r²SCAN+rVV10 predicts that Ga2CuSe3I (Cm, no. 8) has a unit-cell volume of 349.2 Å³ and a number of atoms in the cell of 14.
GGA-PBEsol predicts that CrSb2 (chromium diantimonide) (I4/mcm, no. 140) has a unit cell volume (Z = 4) of 232.8 Å³.
r²SCAN predicts that Zr14N19 (Cmcm, no. 63) has a conventional cell volume of 1614 Å³ and a number of atoms in the cell of 132.
r²SCAN predicts that YCa2SbO6 (Fm-3m, no. 225) has a unit cell volume of 558.1 Å³, a number of atoms in the cell of 40 and a volume per atom of 13.95 Å³.
r²SCAN+rVV10 gives TlP (thallium phosphide) (P-3m1, no. 164) a unit cell volume (Z = 6) of 290.8 Å³ and a volume per atom of 24.23 Å³.
SevenNet-0 (machine-learned potential) gives Sn3MgSr (I-4m2, no. 119) a conventional cell volume (Z = 2) of 305.8 Å³ and a volume per atom of 30.58 Å³.
r²SCAN predicts that Al2Ga2InAs5 (I-4m2, no. 119) has a unit cell volume (20 atoms) of 477.8 Å³.
r²SCAN gives ThCuNaTeS2 (Cmcm, no. 63) a unit cell volume (24 atoms) of 640.3 Å³.
r²SCAN+rVV10 predicts that ZnCdTe2 (I-42d, no. 122) has a cell volume of 498.6 Å³ and a number of formula units Z of 4.
r²SCAN gives TiCr5Si2 (P-4m2) a cell volume V (Z = 1) of 94.14 Å³ and a volume per atom of 11.77 Å³.
PET-OMAD-S (machine-learned potential) gives AlGa2InAs4 (P-4m2, no. 115) a volume of the unit cell of 192.8 Å³ and a number of atoms in the cell of 8.
r²SCAN gives GeSi7 (Amm2, no. 38) a cell volume V of 326.4 Å³ and a number of formula units Z of 2.
r²SCAN+U predicts that α-Ga2O3 (R-3c) has a cell volume (hexagonal axes, 30 atoms) of 289.2 Å³ and a volume per atom of 9.640 Å³.
r²SCAN predicts that TcTa7HfCu7N16 (C2/m, no. 12) has a unit cell volume of 805.8 Å³, a number of formula units Z of 2 and a volume per atom of 12.59 Å³.
MACE-MPA-0 (machine-learned potential) gives Cu2SeSO8 (Amm2) a conventional cell volume of 299.6 Å³, a number of atoms in the cell of 24 and a volume per atom of 12.48 Å³.
r²SCAN predicts that half-Heusler BiNiEr has a unit cell volume of 262.9 Å³ and a number of atoms in the cell of 12.